Computed values

formula & space group & method & result \\
\hline
SnPtGe & F-43m & PET-OMAD-S (machine-learned potential) & cell volume (Z = 4) 243.3 Å³ \\
Ni$_{4}$GeSi$_{3}$ & Pm & DFT-PBE & unit cell volume 100.8 Å³; number of formula units Z 1 \\